Ca4Ta2O9 in P21/c, interstitial H, in the growth that favours it most
functional: r2SCAN with HSE06 band edges
defect formation energy at mid-gap: 0.73 eV

orthorhombic LaPS in Pnma, No. 62
functional: HSE06
computed energy band gap: 0.8 eV

BeSO4 in I-4
functional: r2SCAN
maximum squared thickness-shear coupling factor: 1.0 %
highest transverse thin-film piezoelectric coefficient e_31,f: 0.23 C/m²
largest energy harvesting figure of merit e_31,f²/ε: 1.3 GPa

orthorhombic K2Ag2GeS4 in Fddd, No. 70
functional: HSE06
computed energy band gap: 2.8 eV